* CoInSc (space group No. 63): DFT (r2SCAN) energy above hull 35 meV/atom, cohesive energy 4.06 eV/atom, states at Fermi level 0.33 per eV per atom, unenhanced Sommerfeld coefficient 2.34 mJ/(mol K²), density 6.75 g/cm³
* AlFeHf2 (space group No. 123): PBEsol+DMFT electronic heat capacity coefficient γ 17.584 mJ/(mol K²)
* Al6SiTi2 (space group No. 12): DFT (r2SCAN) energy above hull 92 meV/atom, cohesive energy 4.25 eV/atom, states at Fermi level 0.48 per eV per atom, unenhanced Sommerfeld coefficient 10.17 mJ/(mol K²), density 3.39 g/cm³
* CoNi6Pt (space group No. 187): DFT (r2SCAN) energy above hull 63 meV/atom, cohesive energy 4.78 eV/atom, states at Fermi level 1.49 per eV per atom, unenhanced Sommerfeld coefficient 28.16 mJ/(mol K²), density 11.16 g/cm³, formation energy with spin-orbit coupling 0.009 eV/atom
* HfMo4Se10 (space group No. 164), using the HfSn4Se10 cell parameters: PBEsol+DMFT electronic heat capacity coefficient γ 69.91 mJ/(mol K²)
* AlSiW (space group No. 153): DFT (r2SCAN) energy above hull 0.0 meV/atom, cohesive energy 5.66 eV/atom, states at Fermi level 0.49 per eV per atom, unenhanced Sommerfeld coefficient 3.48 mJ/(mol K²), density 9.34 g/cm³, formation energy with spin-orbit coupling -0.234 eV/atom
* GaNbZr2 (space group No. 123): DFT (r2SCAN) energy above hull 106 meV/atom, cohesive energy 5.45 eV/atom, states at Fermi level 1.11 per eV per atom, unenhanced Sommerfeld coefficient 10.48 mJ/(mol K²), density 7.32 g/cm³
* fluorite-type samarium dihydride (SmH2): DFT (r2SCAN) energy above hull 0.0 meV/atom, states at Fermi level 0.23 per eV per atom, unenhanced Sommerfeld coefficient 1.65 mJ/(mol K²), density 6.53 g/cm³ [experiment: density = 6.52 g/cm³]